Task: estimate the r²SCAN result for rhombohedral Sc8P3OS3 [#166].
Answer: orbital-resolved DOS at EF for Sc 3d (eV⁻¹ per Sc atom) 0.65, orbital-resolved DOS at EF for P 3p (eV⁻¹ per P atom) 0.074, orbital-resolved DOS at EF for O 2p (eV⁻¹ per O atom) 0.032 and orbital-resolved DOS at EF for S 3p (eV⁻¹ per S atom) 0.056

Task: estimate the DFT-LDA result for α-oxygen (O) (under an applied pressure of 3 GPa).
Answer: magnetic moment per atom 1.00 μB per atom

Q: What does GGA-PBEsol give for tetragonal Ca2LaAlN [#123] (at the lattice parameters of Ca2LaInN)?
A: The ρ0 × λ (∥ c) is 15.83 10⁻¹⁶ Ω m².

Task: estimate the r2SCAN+U result for orthorhombic NaCeP2O7 [#62].
Answer: calculated density 3.87 g/cm3

Q: What does r²SCAN give for Fe5Al8 [I-43m] (at 300 K)?
A: The frequency ω at which the normalized cumulative κL reaches 50% is 73 cm^-1 and the frequency ω at which the normalized cumulative κL reaches 90% is 313 cm^-1.

Q: What does r²SCAN give for monoclinic Sr2AgAuO4 [#12] (evaluated at temperature T = 300 K)?
A: The cubic anharmonic force as a percentage of the harmonic force at classical thermal displacements is 21, the four-phonon scattering as a percentage of all scattering of heat-carrying phonons is 8 and the coherence contribution to lattice thermal conductivity in percent is 3.

Task: estimate the r²SCAN result for orthorhombic V6MnFe5 [#71].
Answer: Mn magnetic moment 2.82 Bohr magnetons

Task: estimate the r²SCAN result for orthorhombic Ca2NiRuSn4 [#38].
Answer: plasma energy 3.59 eV, √⟨v_F²⟩ 5.44 ×10⁵ m/s, ρ0 × λ 22.3 ×10⁻¹⁶ Ω m², minimum plasma frequency 3.05 eV, maximum Drude plasma frequency 4.46 eV and best-axis ρλ 14.2 ×10⁻¹⁶ Ω m²